Computed values

[r²SCAN] AgNiSe2 (silver nickel selenide) (R-3m, No. 166) (remark: metallic, and in good metals electrons carry most of the heat): Pugh's ratio B/G = 3.08, longitudinal acoustic velocity = 3.98 km/s, sound velocity vT (shear mode) = 1.89 km/s, mean sound speed = 2.13 km/s, θ_Debye = 241 K, lower limit of lattice thermal conductivity = 0.62 W m⁻¹ K⁻¹
[r²SCAN] Ag2SnF8 (silver tin fluoride) (C2/m, No. 12): Pugh's ratio B/G = 3.34, longitudinal acoustic velocity = 3.50 km/s, sound velocity vT (shear mode) = 1.62 km/s, mean sound speed = 1.82 km/s, θ_Debye = 225 K, lower limit of lattice thermal conductivity = 0.64 W m⁻¹ K⁻¹
[r²SCAN] TiTaMo (C2/m) (remark: metallic, and in good metals electrons carry most of the heat): Pugh's ratio B/G = 2.58, longitudinal acoustic velocity = 5.17 km/s, sound velocity vT (shear mode) = 2.61 km/s, mean sound speed = 2.93 km/s, θ_Debye = 341 K, lower limit of lattice thermal conductivity = 0.88 W m⁻¹ K⁻¹
[r²SCAN] MgAg4Ga (P4/mmm) (remark: metallic, and in good metals electrons carry most of the heat): Pugh's ratio B/G = 5.21, longitudinal acoustic velocity = 3.57 km/s, sound velocity vT (shear mode) = 1.40 km/s, mean sound speed = 1.58 km/s, θ_Debye = 182 K, lower limit of lattice thermal conductivity = 0.53 W m⁻¹ K⁻¹
[r²SCAN] V2Co3Ga3 intermetallic (Immm, No. 71) (remark: metallic, and in good metals electrons carry most of the heat): Pugh's ratio B/G = 1.67, longitudinal acoustic velocity = 5.91 km/s, sound velocity vT (shear mode) = 3.41 km/s, mean sound speed = 3.79 km/s, θ_Debye = 491 K, lower limit of lattice thermal conductivity = 1.3 W m⁻¹ K⁻¹
[r²SCAN] Cl2Hg3O2 (P21/c, No. 14): Pugh's ratio B/G = 4.23, longitudinal acoustic velocity = 3.07 km/s, sound velocity vT (shear mode) = 1.30 km/s, mean sound speed = 1.47 km/s, θ_Debye = 162 K, lower limit of lattice thermal conductivity = 0.43 W m⁻¹ K⁻¹
[r²SCAN] Mg5Rh6Ga intermetallic (Immm, No. 71) (remark: metallic, and in good metals electrons carry most of the heat): Pugh's ratio B/G = 1.92, longitudinal acoustic velocity = 5.52 km/s, sound velocity vT (shear mode) = 3.06 km/s, mean sound speed = 3.41 km/s, θ_Debye = 416 K, lower limit of lattice thermal conductivity = 1.1 W m⁻¹ K⁻¹
[r²SCAN] Ti4FeRh (P4/mmm) (remark: metallic, and in good metals electrons carry most of the heat): Pugh's ratio B/G = 1.70, longitudinal acoustic velocity = 5.92 km/s, sound velocity vT (shear mode) = 3.40 km/s, mean sound speed = 3.78 km/s, θ_Debye = 459 K, lower limit of lattice thermal conductivity = 1.2 W m⁻¹ K⁻¹
[r²SCAN+rVV10] C8H10Li4O13 (C2221, No. 20): Pugh's ratio B/G = 2.24, longitudinal acoustic velocity = 5.48 km/s, sound velocity vT (shear mode) = 2.90 km/s, mean sound speed = 3.24 km/s, θ_Debye = 465 K, lower limit of lattice thermal conductivity = 1.5 W m⁻¹ K⁻¹
[r²SCAN] LaNi3Al2 (P6/mmm) (remark: metallic, and in good metals electrons carry most of the heat): Pugh's ratio B/G = 1.97, longitudinal acoustic velocity = 5.57 km/s, sound velocity vT (shear mode) = 3.06 km/s, mean sound speed = 3.41 km/s, θ_Debye = 407 K, lower limit of lattice thermal conductivity = 1.0 W m⁻¹ K⁻¹
[r²SCAN] Cr8Ru intermetallic (I4/mmm, No. 139) (remark: metallic, and in good metals electrons carry most of the heat): Pugh's ratio B/G = 1.10, longitudinal acoustic velocity = 6.22 km/s, sound velocity vT (shear mode) = 3.99 km/s, mean sound speed = 4.38 km/s, θ_Debye = 555 K, lower limit of lattice thermal conductivity = 1.4 W m⁻¹ K⁻¹
[r²SCAN] La4CoAu2 intermetallic (C2/m, No. 12) (remark: metallic, and in good metals electrons carry most of the heat): Pugh's ratio B/G = 3.88, longitudinal acoustic velocity = 2.74 km/s, sound velocity vT (shear mode) = 1.20 km/s, mean sound speed = 1.35 km/s, θ_Debye = 131 K, lower limit of lattice thermal conductivity = 0.30 W m⁻¹ K⁻¹
[r²SCAN] iridium(III) sulfide (R-3c, No. 167): Pugh's ratio B/G = 1.85, longitudinal acoustic velocity = 5.65 km/s, sound velocity vT (shear mode) = 3.17 km/s, mean sound speed = 3.52 km/s, θ_Debye = 413 K, lower limit of lattice thermal conductivity = 1.0 W m⁻¹ K⁻¹
[r²SCAN] DyH3 (P-3c1): Pugh's ratio B/G = 1.43, longitudinal acoustic velocity = 4.76 km/s, sound velocity vT (shear mode) = 2.87 km/s, mean sound speed = 3.17 km/s, θ_Debye = 446 K, lower limit of lattice thermal conductivity = 1.3 W m⁻¹ K⁻¹
[r²SCAN] Ga4O9Sb2 (Pbam, No. 55): Pugh's ratio B/G = 1.82, longitudinal acoustic velocity = 5.69 km/s, sound velocity vT (shear mode) = 3.20 km/s, mean sound speed = 3.56 km/s, θ_Debye = 454 K, lower limit of lattice thermal conductivity = 1.2 W m⁻¹ K⁻¹
[r²SCAN+U] MnNbMoO6 (manganese niobium molybdenum oxide) (P42nm, No. 102): Pugh's ratio B/G = 2.30, longitudinal acoustic velocity = 7.19 km/s, sound velocity vT (shear mode) = 3.77 km/s, mean sound speed = 4.22 km/s, θ_Debye = 555 K, lower limit of lattice thermal conductivity = 1.6 W m⁻¹ K⁻¹
[r²SCAN] ScCu2Ga intermetallic (P63/mmc, No. 194) (remark: metallic, and in good metals electrons carry most of the heat): Pugh's ratio B/G = 1.96, longitudinal acoustic velocity = 5.41 km/s, sound velocity vT (shear mode) = 2.98 km/s, mean sound speed = 3.33 km/s, θ_Debye = 401 K, lower limit of lattice thermal conductivity = 1.0 W m⁻¹ K⁻¹
[r²SCAN] calcium peroxide (C2/c, No. 15): Pugh's ratio B/G = 2.09, longitudinal acoustic velocity = 7.18 km/s, sound velocity vT (shear mode) = 3.88 km/s, mean sound speed = 4.33 km/s, θ_Debye = 553 K, lower limit of lattice thermal conductivity = 1.5 W m⁻¹ K⁻¹
[r²SCAN+rVV10] SSeSi (Ima2, No. 46): Pugh's ratio B/G = 2.11, longitudinal acoustic velocity = 2.96 km/s, sound velocity vT (shear mode) = 1.59 km/s, mean sound speed = 1.78 km/s, θ_Debye = 178 K, lower limit of lattice thermal conductivity = 0.39 W m⁻¹ K⁻¹
[r²SCAN+rVV10] C11H11CaNO7 (P-1, No. 2): Pugh's ratio B/G = 2.11, longitudinal acoustic velocity = 4.35 km/s, sound velocity vT (shear mode) = 2.35 km/s, mean sound speed = 2.62 km/s, θ_Debye = 366 K, lower limit of lattice thermal conductivity = 1.1 W m⁻¹ K⁻¹
[r²SCAN+rVV10] C12H8CuN8NiO4 (C2/c, No. 15): Pugh's ratio B/G = 2.05, longitudinal acoustic velocity = 4.57 km/s, sound velocity vT (shear mode) = 2.48 km/s, mean sound speed = 2.77 km/s, θ_Debye = 358 K, lower limit of lattice thermal conductivity = 1.0 W m⁻¹ K⁻¹
[r²SCAN] SiTe2Zr4 (I4/mcm, No. 140) (remark: metallic, and in good metals electrons carry most of the heat): Pugh's ratio B/G = 1.71, longitudinal acoustic velocity = 4.72 km/s, sound velocity vT (shear mode) = 2.70 km/s, mean sound speed = 3.01 km/s, θ_Debye = 317 K, lower limit of lattice thermal conductivity = 0.71 W m⁻¹ K⁻¹
[r²SCAN] HoPd2Ge (Pnma) (remark: metallic, and in good metals electrons carry most of the heat): Pugh's ratio B/G = 2.76, longitudinal acoustic velocity = 4.32 km/s, sound velocity vT (shear mode) = 2.14 km/s, mean sound speed = 2.40 km/s, θ_Debye = 272 K, lower limit of lattice thermal conductivity = 0.70 W m⁻¹ K⁻¹
[r²SCAN] Ba3Ca2Mg3 (Immm) (remark: metallic, and in good metals electrons carry most of the heat): Pugh's ratio B/G = 1.56, longitudinal acoustic velocity = 3.26 km/s, sound velocity vT (shear mode) = 1.92 km/s, mean sound speed = 2.13 km/s, θ_Debye = 181 K, lower limit of lattice thermal conductivity = 0.32 W m⁻¹ K⁻¹